| Formula | Symmetry | Case | Method | Remark | Result | measured |
|---|---|---|---|---|---|---|
| tetragonal BH4Na | P4_2/nmc, tetragonal | - | DFT (r2SCAN) | - | constant-volume heat capacity at 50 K 14.4 J/(mol K); constant-volume heat capacity at 100 K 36.6 J/(mol K); constant-volume heat capacity at 200 K 59.4 J/(mol K); constant-volume heat capacity at 298 K 70.8 J/(mol K); constant-volume heat capacity at 600 K 97.8 J/(mol K); constant-volume heat capacity at 1000 K 120.0 J/(mol K) | BH4Na (I, Fm-3m): heat capacity 86.6 J/(mol K) |
| trigonal CHf2N3Ti2 | P-3m1, trigonal | at the lattice parameters of Hf2Zr2CN3 | PBEsol+DMFT | - | Sommerfeld coefficient γ 6.880 mJ/(mol K²) | - |
| monoclinic CoIr2Ni | C2/m, monoclinic | under uniaxial strain of -0.75% in the [100] direction | PBEsol+DMFT | - | Sommerfeld coefficient γ 32.320 mJ/(mol K²) | - |
| rhombohedral AlB5N6 | R3, rhombohedral | - | DFT (r2SCAN) | - | wavenumber of the lowest-lying optical phonon at the Brillouin zone centre (negative if imaginary) 367.4 cm^-1; mean linear expansion coefficient α at 300 K 2.177 ×10⁻⁶ K⁻¹; Grüneisen parameter at 300 K 0.899; Cp(300 K) 118.26 J/(mol K); entropy (298.15 K) 55.12 J/(mol K) | - |
| triclinic CuEr2O14S2Te2 | P-1, triclinic | - | DFT (r2SCAN) | - | vib. entropy (50 K) 36 J/(mol K); vib. entropy (100 K) 122 J/(mol K); vib. entropy (200 K) 286 J/(mol K); vib. entropy (298 K) 418 J/(mol K); vib. entropy (600 K) 714 J/(mol K); vib. entropy (1000 K) 962 J/(mol K) | - |
| monoclinic CoSn3Y2 | Cm, monoclinic | - | PBEsol+DMFT | - | Sommerfeld coefficient γ 8.856 mJ/(mol K²) | - |
| tetragonal Ga2SnTe | I-42d, tetragonal | - | r2SCAN+rVV10 | - | vib. entropy (50 K) 27.6 J/(mol K); vib. entropy (100 K) 66.8 J/(mol K); vib. entropy (200 K) 124.4 J/(mol K); vib. entropy (298 K) 161.6 J/(mol K); vib. entropy (600 K) 230.0 J/(mol K); vib. entropy (1000 K) 280.4 J/(mol K) | - |
| cubic Ru2TiV | Fm-3m, cubic | - | DFT (r2SCAN) | - | energy above the convex hull 38 meV per atom; E_coh 6.03 eV/atom; density of states at the Fermi level 0.72 per eV per atom; unrenormalized Sommerfeld coefficient γ0 6.76 mJ/(mol K²); density ρ 9.00 g/cm3 | - |
| orthorhombic FeV5 | Cmmm, orthorhombic | - | PBEsol+DMFT | - | Sommerfeld coefficient γ 17.718 mJ/(mol K²) | - |
| orthorhombic AuCdCsS2 | Cmme, orthorhombic | - | r2SCAN+rVV10 | - | constant-volume heat capacity at 50 K 62.5 J/(mol K); constant-volume heat capacity at 100 K 88.5 J/(mol K); constant-volume heat capacity at 200 K 111.0 J/(mol K); constant-volume heat capacity at 298 K 118.0 J/(mol K); constant-volume heat capacity at 600 K 123.0 J/(mol K); constant-volume heat capacity at 1000 K 124.0 J/(mol K) | - |
| trigonal AlNi2Ru3 | P3m1, trigonal | - | PBEsol+DMFT | - | Sommerfeld coefficient γ 13.398 mJ/(mol K²) | - |
| hexagonal close-packed Ni | - | under uniaxial strain of -1.5% in the [0001] direction | PBEsol+DMFT | - | Sommerfeld coefficient γ 25.65 mJ/(mol K²) | unstrained Ni (Fm-3m): Sommerfeld coefficient 7.02 mJ/(mol K²) (low temperature, low-temperature heat capacity) |
| Cu3Sn | Cmcm | - | DFT (r2SCAN) | - | constant-volume heat capacity at 50 K 37.6 J/(mol K); constant-volume heat capacity at 100 K 73.6 J/(mol K); constant-volume heat capacity at 200 K 92.0 J/(mol K); constant-volume heat capacity at 298 K 96.0 J/(mol K); constant-volume heat capacity at 600 K 98.8 J/(mol K); constant-volume heat capacity at 1000 K 99.6 J/(mol K) | Cu3Sn (orthorhombic Cu3Ti type, Pmmn): heat capacity 101 J/(mol K) |
| rhombohedral Ga2P2Sr | R-3m, rhombohedral | - | DFT (r2SCAN) | - | vib. entropy (50 K) 13.5 J/(mol K); vib. entropy (100 K) 47.5 J/(mol K); vib. entropy (200 K) 109.0 J/(mol K); vib. entropy (298 K) 152.5 J/(mol K); vib. entropy (600 K) 235.5 J/(mol K); vib. entropy (1000 K) 298.5 J/(mol K) | - |
| monoclinic NOSn2Ti6 | C2/m, monoclinic | - | DFT (r2SCAN) | - | energy above the convex hull 57 meV per atom; E_coh 5.39 eV/atom; density of states at the Fermi level 0.66 per eV per atom; unrenormalized Sommerfeld coefficient γ0 15.5 mJ/(mol K²); density ρ 6.24 g/cm3; formation energy with SOC -1.164 eV/atom | - |
| orthorhombic CoGe2La | Cmcm, orthorhombic | - | DFT (r2SCAN) | - | constant-volume heat capacity at 50 K 32.8 J/(mol K); constant-volume heat capacity at 100 K 68.8 J/(mol K); constant-volume heat capacity at 200 K 90.0 J/(mol K); constant-volume heat capacity at 298 K 95.2 J/(mol K); constant-volume heat capacity at 600 K 98.4 J/(mol K); constant-volume heat capacity at 1000 K 99.2 J/(mol K) | - |
| tetragonal BeLa2Sb4 | P-4m2, tetragonal | - | r2SCAN+rVV10 | - | energy above the convex hull 0.0 meV per atom; E_coh 4.26 eV/atom; density of states at the Fermi level 0.33 per eV per atom; unrenormalized Sommerfeld coefficient γ0 5.46 mJ/(mol K²); density ρ 6.75 g/cm3; formation energy with SOC -0.907 eV/atom | - |
| Ba4Ag5Au2 | P2/m | - | DFT (r2SCAN) | - | energy above the convex hull 67 meV per atom; E_coh 3.06 eV/atom; density of states at the Fermi level 0.24 per eV per atom; unrenormalized Sommerfeld coefficient γ0 6.1 mJ/(mol K²); density ρ 7.30 g/cm3; formation energy with SOC -0.390 eV/atom | - |
| tetragonal Hf3Ru2V | P4/mmm, tetragonal | - | DFT (r2SCAN) | - | energy above the convex hull 0.0 meV per atom; E_coh 6.66 eV/atom; density of states at the Fermi level 0.23 per eV per atom; unrenormalized Sommerfeld coefficient γ0 3.24 mJ/(mol K²); density ρ 12.5 g/cm3; formation energy with SOC -0.615 eV/atom | - |
| trigonal HfMn8Ti3 | P3m1, trigonal | - | DFT (r2SCAN) | - | energy above the convex hull 0.0 meV per atom; E_coh 4.00 eV/atom; density of states at the Fermi level 0.54 per eV per atom; unrenormalized Sommerfeld coefficient γ0 15.1 mJ/(mol K²); density ρ 7.20 g/cm3; formation energy with SOC -0.148 eV/atom | - |
| monoclinic Ni2SeTe3 | C2/m, monoclinic | - | r2SCAN+rVV10 | - | energy above the convex hull 11 meV per atom; E_coh 3.60 eV/atom; density of states at the Fermi level 0.50 per eV per atom; unrenormalized Sommerfeld coefficient γ0 7.02 mJ/(mol K²); density ρ 7.44 g/cm3; formation energy with SOC -0.258 eV/atom | - |
| non-crystalline Ca24La12Ti58W6 | - | - | DFT (r2SCAN) | a learned potential made the glass; the alloy has partly unmixed | density of states at the Fermi level 1.2 per eV per atom; bare Sommerfeld coefficient 3.4 ×10⁻⁴ k_B/K per atom | - |
| corundum-type O3Ti2 | - | under uniaxial strain of -1.5% in the [1-100] direction | PBEsol+DMFT | - | Sommerfeld coefficient γ 8.615 mJ/(mol K²) | - |
| cubic Rh | Fm-3m, cubic | - | PBEsol+DMFT | - | Sommerfeld coefficient γ 3.741 mJ/(mol K²) | Sommerfeld coefficient 4.9 mJ/(mol K²) (from 1.2 to 2.0 K data) |
| tetragonal Co6SbSi | P4/mmm, tetragonal | under uniaxial strain of -2.25% in the [001] direction | PBEsol+DMFT | - | Sommerfeld coefficient γ 57.952 mJ/(mol K²) | - |
| monoclinic PSb3Se2Y6 | C2/m, monoclinic | - | r2SCAN+rVV10 | - | energy above the convex hull 35 meV per atom; E_coh 5.33 eV/atom; density of states at the Fermi level 0.30 per eV per atom; unrenormalized Sommerfeld coefficient γ0 8.6 mJ/(mol K²); density ρ 5.71 g/cm3; formation energy with SOC -1.711 eV/atom | - |
| orthorhombic Ag3Cl6Li | Cmmm, orthorhombic | - | DFT (r2SCAN) | - | energy above the convex hull 71 meV per atom; E_coh 2.61 eV/atom; density of states at the Fermi level 0.25 per eV per atom; unrenormalized Sommerfeld coefficient γ0 5.9 mJ/(mol K²); density ρ 3.75 g/cm3 | - |
| monoclinic Sc2Zr | C2/m, monoclinic | - | DFT (r2SCAN) | - | energy above the convex hull 17 meV per atom; E_coh 4.57 eV/atom; density of states at the Fermi level 0.96 per eV per atom; unrenormalized Sommerfeld coefficient γ0 6.78 mJ/(mol K²); density ρ 4.13 g/cm3 | - |
| rhombohedral O12PtSc6 | R-3, rhombohedral | - | DFT (r2SCAN) | - | vib. entropy (50 K) 17 J/(mol K); vib. entropy (100 K) 70 J/(mol K); vib. entropy (200 K) 211 J/(mol K); vib. entropy (298 K) 340 J/(mol K); vib. entropy (600 K) 625 J/(mol K); vib. entropy (1000 K) 855 J/(mol K) | - |
| trigonal Ni3Pt2Sn4 | P3m1, trigonal | - | DFT (r2SCAN) | - | energy above the convex hull 39 meV per atom; E_coh 4.61 eV/atom; density of states at the Fermi level 0.43 per eV per atom; unrenormalized Sommerfeld coefficient γ0 9.00 mJ/(mol K²); density ρ 11.02 g/cm3; formation energy with SOC -0.336 eV/atom | - |
| CoFe3Ta2 | - | (10-10)-oriented film, approximately 12 Å thick, indexed in the ordered unit cell, with Mo on the outermost Fe sites | PBEsol+DMFT | - | Sommerfeld coefficient γ 47.838 mJ/(mol K²) | - |
| MgNiSn | Pnma | - | DFT (r2SCAN) | - | energy above the convex hull 0.0 meV per atom; E_coh 3.48 eV/atom; density of states at the Fermi level 0.40 per eV per atom; unrenormalized Sommerfeld coefficient γ0 2.79 mJ/(mol K²); density ρ 6.05 g/cm3; formation energy with SOC -0.275 eV/atom | - |